HSE06 + SOC predicts that electrons in BaZnZr2N4 (Cmcm) has a Seebeck coefficient at 900 K (doping 1e+18 per cm³) of -562 μV/K, a Seebeck coefficient at 900 K (doping 1e+19 per cm³) of -365 μV/K and a Seebeck coefficient at 900 K (doping 1e+20 per cm³) of -180 μV/K.
GW (G0W0 from PBEsol) gives orthorhombic silicon(IV) oxide (SiO₂) (C222₁) a calculated band gap of 8.70 eV. As measured, SiO2 (phase not stated) has a band gap of 9.0 eV (indirect).
SevenNet-l3i5 (machine-learned potential) gives tetragonal CaCuFeGe₂ (I4̄m2) (biaxially strained by -2.4% in the (001) plane) (remark: not the ground state) a volume of 16.9 Å³ per atom.
r²SCAN+rVV10 gives monoclinic Mg₃In₄Se₉ (C2) a formation energy of -0.96 eV per atom.